DFT results

At the r2SCAN level, CaNb$_2$O$_4$ in Pbcn shows a bulk modulus of 160 GPa.

At the r2SCAN+U level, Tl$_3$NiMn$_2$F$_9$ in P$\bar{3}$m1 shows a hole eff. mass (ab plane) of 15 mₑ.

At the r2SCAN level, the CuGaSeS(11$\bar{1}$) surface in Cc (top layer Cu, then S and Cu, from the bulk band edges) shows a surface electron affinity (EA) of 4.2 eV.

At the LDA level, a two-dimensional (2D) nanosheet of P$_2$S$_3$ in Pmn2$_1$ (1-layer slab) shows a surface electron affinity (EA) of 3.7 eV.

According to r2SCAN, TlCaO$_2$Cl in P2$_1$/m has an average volume per atom of 21 Å^3/atom.

At the r2SCAN level, ZrZn$_2$Ga in P4/mmm shows a bulk modulus of 112 GPa.

At the r2SCAN level, BiCoSe in P2$_1$3 shows a bulk modulus of 101 GPa.

According to r2SCAN, Sc3Rh2Ir in P-3m1 has an average net Bader charge per Sc atom of 1.60 e, an average net Bader charge per Rh atom of -1.42 e and an average net Bader charge per Ir atom of -1.95 e.